DFT results

Ca2AuO2Br [R-3m]; BLYP; G_H: 22.08 GPa; E_VRH: 58.61 GPa; C11: 92.58 GPa; C12: 45.06 GPa; C13: 32.42 GPa